1. PbBrI [Pnma]: PET-MAD-S 1.6+D3(BJ) (machine-learned potential) unit cell volume (12 atoms) 407.9 Å³
2. gamma-indium(II) selenide [No. 160]: PBEsol unit-cell volume (hexagonal axes, 12 atoms) 352.0 Å³, volume per atom 29.33 Å³